Compound, Space group, Theory, Total magnetic moment [μB per formula unit]
Heusler Ru2TiAl, Fm-3m, r²SCAN, 0.00